DFT results

DFT (r2SCAN) predicts that AlMo2V (No. 131) has a partial DOS of V 3d states at E_F per eV and V atom of 1.19, a partial DOS of Mo 4d states at E_F per eV and Mo atom of 0.36 and a partial DOS of Al 3p states at E_F per eV and Al atom of 0.17.
DFT (r2SCAN) gives Al9Pd3Y2 (No. 15) a partial DOS of Y 4d states at E_F per eV and Y atom of 1.18, a partial DOS of Pd 4d states at E_F per eV and Pd atom of 0.27 and a partial DOS of Al 3p states at E_F per eV and Al atom of 0.23.
DFT (r2SCAN) predicts that Al2CaMg2 (No. 139) has a partial DOS of Ca 3d states at E_F per eV and Ca atom of 0.44 and a partial DOS of Al 3p states at E_F per eV and Al atom of 0.79.
DFT (r2SCAN) gives CaIrZnGa (C2/m) a partial DOS of Ca 3d states at E_F per eV and Ca atom of 0.33, a partial DOS of Ir 5d states at E_F per eV and Ir atom of 0.33, a partial DOS of Zn 3d states at E_F per eV and Zn atom of 0.011, a partial DOS of Ga 4s states at E_F per eV and Ga atom of 0.048 and a partial DOS of Ga 4p states at E_F per eV and Ga atom of 0.40.